## Ge2BiSb3S8 (Cm)
DFT-LDA results
remark: doubtful: it relaxed to a cell whose proportions differ from the given one's by over 8%
cell volume: 596.3 Å³
number of atoms in the cell: 28

## CaCu₂SiTe₄ (I-42m, No. 121)
DFT (PBEsol) results
cell volume: 460.3 Å³
number of formula units Z: 2

## ScY₂ZnN (P4/mmm, No. 123)
vdW-DF2 results
cell volume: 105.9 Å³
number of formula units Z: 1
volume per atom: 21.17 Å³

## GeAs₄Te₇ (P-3m1, No. 164)
r2SCAN+D4 results
cell volume: 335.5 Å³
number of atoms in the cell: 12

## Cu3ZnO4 (P-1)
DFT (r2SCAN) results
cell volume: 354.6 Å³
number of formula units Z: 4

## BiAs₅Sb₂Se₄Te₈ (Pm, No. 6)
r2SCAN+D3(BJ) results
cell volume: 571.6 Å³
number of atoms in the cell: 20
volume per atom: 28.58 Å³

## ZrPd₄Si (P-6, No. 174)
PET-OMAD-S (machine-learned potential) results
cell volume: 273.4 Å³
number of atoms in the cell: 18

## Zn₂Ca₆O (P2₁/c, No. 14)
r2SCAN+rVV10 results
cell volume: 485.5 Å³
number of formula units Z: 2

## Al₂Ir₃Mn (P-3m1, No. 164)
DFT (r2SCAN) results
cell volume (Z = 1): 81.63 Å³

## Mo₃PbSe₃ (P6₃/m, No. 176)
DFT (r2SCAN) results
cell volume: 298.9 Å³
number of formula units Z: 2

## NiTiGeSi (Pmn2₁, No. 31)
DFT (PBE) results
cell volume (Z = 2): 111.8 Å³

## Ga₂S₃ (Cmc2₁, No. 36)
r2SCAN+rVV10 results
cell volume: 431.2 Å³
number of atoms in the cell: 20

## ZrPbSrBaO₆ (F-43m, No. 216)
DFT (PBEsol) results
cell volume (Z = 4): 594.9 Å³
volume per atom: 14.87 Å³

## Ni₂LaSi (R-3m, No. 166)
hybrid DFT (HSE06) results
cell volume (hexagonal axes): 207.3 Å³
number of formula units Z: 3

## TiRuHfN₃ (P3m1, No. 156)
DFT (PBE) results
cell volume (Z = 1): 62.33 Å³
volume per atom: 10.39 Å³

## α-Al₂SrO₄
vdW-DF3-opt2 results
cell volume (Z = 4): 384.2 Å³

## TiTa3W4 (Im-3m)
DFT (r2SCAN) results
cell volume (16 atoms): 265.4 Å³

## Au₃CuTh₂ (P6/mmm, No. 191)
DFT (PBEsol) results
cell volume: 254.8 Å³
number of formula units Z: 2

## NbTiCN (P-6m2, No. 187)
PET-MAD-S 1.6 (machine-learned potential) results
cell volume (Z = 1): 49.15 Å³
volume per atom: 12.29 Å³

## Ni4InSb12 (Im-3)
DFT (r2SCAN) results
cell volume (34 atoms): 793.6 Å³

## In₂TlNaSe₄ (R-3m, No. 166)
r2SCAN+rVV10 results
cell volume (hexagonal axes, 24 atoms): 603.1 Å³
volume per atom: 25.13 Å³

## SnZn₂CuSr (Imm2, No. 44)
N12 results
cell volume: 206.4 Å³
number of atoms in the cell: 10

## W (Im-3m, No. 229)
GFN1-xTB (tight binding) results
cell volume (2 atoms): 34.15 Å³

## Al₃ZnPt₄Y₂ (P-4m2, No. 115)
SevenNet-0 (machine-learned potential) results
cell volume (10 atoms): 185.9 Å³